Computed values

| formula | symmetry | theory | result |
|---|---|---|---|
| La6AsSe5 | C2/m | r²SCAN+rVV10 | La 5d PDOS at E_F (states/eV/La atom) 0.78; La 4f PDOS at E_F (states/eV/La atom) 0.18; As 4s PDOS at E_F (states/eV/As atom) 0.002; As 4p PDOS at E_F (states/eV/As atom) 0.085; Se 4p PDOS at E_F (states/eV/Se atom) 0.061 |
| La5NS4 | R-3m | DFT-r2SCAN | La 5d PDOS at E_F (states/eV/La atom) 0.65; La 4f PDOS at E_F (states/eV/La atom) 0.15; N 2p PDOS at E_F (states/eV/N atom) 0.075; S 3p PDOS at E_F (states/eV/S atom) 0.058 |